orthorhombic AgPdSnS₄ [#74] / r2SCAN / magnetic moment: 0.00 μB/atom
monoclinic Ca₂AlWO₆ [#14] / r²SCAN+U / magnetic moment: 0.10 μB/atom